Crystal	Symmetry	Case	Functional	Remark	Result
LaSi on an AlGaAs$_{2}$ (001) substrate	-	-	r2SCAN with HSE06 band edges	this method failed a lab check: a barrier's change between two contacts on one III–V crystal; this method failed a lab check: a barrier's change between two nitrides or other such compounds on Si or Ge	Schottky barrier to the conduction band 0.50 eV; Schottky barrier to the valence band 1.23 eV
carbon disulfide (CS$_{2}$)	P4$_{2}$/mnm	-	r2SCAN+rVV10	-	volume 26.3 A^3/atom
CuSn(NH$_{3}$)$_{2}$(OH)$_{6}$	P-1	-	r2SCAN+U+rVV10	-	average volume of nitrogen atoms by Bader partitioning 13.9 Å3; average volume of hydrogen atoms by Bader partitioning 2.4 Å3; average volume of copper atoms by Bader partitioning 10.5 Å3; average volume of tin atoms by Bader partitioning 9.9 Å3; average volume of oxygen atoms by Bader partitioning 14.9 Å3
PdGeS$_{3}$	Cmc2$_{1}$	-	r2SCAN+rVV10 shifted to the HSE06 gap	-	computed onset–gap separation (E$_{onset}$ − E$_{gap}$) 0.47 eV; direct optical absorption onset E$_{onset}$ at 10 μm⁻¹ 2.27 eV; α at 589 nm (direct transitions only) 0.00 per μm; ideal solar cell efficiency for a 0.5 μm thick absorber with direct absorption only 14.4 %
NiAs-type titanium monoselenide	P6$_{3}$/mmc	+2% biaxial strain parallel to (11-20)	vdW-DF3-opt1	-	lowest optical phonon frequency at Γ (imaginary shown as negative) 163.6 cm⁻¹
dicobalt boride (Co$_{2}$B)	I4/mcm	(211)-oriented surface, outermost layer B, subsurface Co	r²SCAN	-	half the trace of the surface stress tensor (tensile positive) 2.7 N/m
MgPt$_{3}$O$_{6}$	R3	-	HSE06	-	computed E$_{g}$^dir 2.16 eV; theoretical density 10.32 g/cc; energy relative to competing phases 276 meV per atom
CrIr2Pt	P4/mmm	-	r2SCAN + SOC	-	Cr orbital moment for magnetization along the c axis 0.058 μ_B; Pt orbital moment for magnetization along the c axis 0.055 μ_B; orbital moment μ$_{L}$ of Cr for spins parallel to the a axis 0.079 μ_B
OsBeSi	Fdd2	(111)-oriented surface	r²SCAN	may be polar	surface energy σ 2.72 J m⁻²
ScCuZn4	Pmma	-	r²SCAN	-	imaginary dielectric function ε$_{2}$ (interband only) at 0.5 eV 72; imaginary dielectric function ε$_{2}$ (interband only) at 0.75 eV 39; imaginary dielectric function ε$_{2}$ (interband only) at 1 eV 27; imaginary dielectric function ε$_{2}$ (interband only) at 1.25 eV 22; imaginary dielectric function ε$_{2}$ (interband only) at 1.5 eV 27; imaginary dielectric function ε$_{2}$ (interband only) at 2 eV 22
Ba$_{2}$SnTe$_{2}$S$_{2}$	P2$_{1}$/m	temp. 600 K	r2SCAN+rVV10	-	median phonon mean free path for heat conduction 7.0 nm; median phonon group velocity (heat-carrying modes) 1.6 km s⁻¹; median relaxation time of heat-carrying phonons 3.9 ps
1T-Nb$_{2}$CS$_{2}$	-	-	vdW-DF3-opt2	-	theoretical density 5.49 g/cc; energy relative to competing phases 11 meV per atom; total DOS at the Fermi energy 0.27 per eV per atom